First-principles data

Formula & Space group & System & Functional & Remark & Result \\
\hline
BaSrCr2O8 & R-3 & - & r2SCAN & - & highest polar longitudinal optical phonon frequency 984 cm⁻¹ \\
Fr2AuSbCl6 & Fm-3m & - & HSE06 & - & computed minimum direct band gap 2.29 eV; computed E_gap with SO coupling 0.84 eV; computed min. direct gap (incl. SOC) 2.18 eV \\
orthorhombic Sr2Ta2O7 (010) on top of cubic CaS (100) & - & - & r2SCAN+rVV10 & - & separation work 0.64 J/m²; shortest film–substrate distance 2.43 Å; interface dipole -0.11 eV \\
CaCrO2Br & C2/m & - & r2SCAN+U & - & energy above hull (E_hull) 93 meV atom⁻¹; ρ 4.02 g/cm³ \\
MoRu6Al5(001) slab & Immm & terminated by Ru2Al2 over MoRu2Al & r2SCAN & - & outward relaxation of surface Al atoms relative to the slab center -0.02 Å; outward relaxation of surface Ru atoms relative to the slab center -0.05 Å \\
trigonal Se (10-10) on top of hexagonal ZnO (10-10) & - & - & r2SCAN+rVV10 & - & separation work 0.536 J/m²; shortest film–substrate distance 2.64 Å; interface dipole -0.846 eV \\
V2Mn3Ru3 & R3m & - & r2SCAN & - & dNN(Mn–Ru) 2.56 Å; dNN(V–Ru) 2.57 Å; minimum Mn–Mn interatomic distance 2.58 Å \\
Ta14AuS2 & R-3 & - & r2SCAN & - & ε2^inter(0.5 eV) 88; ε2^inter(0.75 eV) 55; ε2^inter(1 eV) 40; ε2^inter(1.25 eV) 41; ε2^inter(1.5 eV) 34; ε2^inter(2 eV) 27 \\
RbLuF4 & Cmcm & - & HSE06 & - & computed Eg 8.24 eV \\
Mg13Ir & C2/m & - & r2SCAN & - & ρλ product along the least favorable axis 21.4 ×10⁻¹⁶ Ω m² \\
ScInIrO6 & P-31c & - & r2SCAN & - & dNN(Ir–O) 1.93 Å; dNN(Sc–O) 2.08 Å; dNN(In–O) 2.19 Å \\
a-Al2O3/crystalline Os3Ta interface & - & - & r2SCAN with HSE06 band edges & a learned potential made the glass; doubtful & EF − Ev at the interface 3.891 eV \\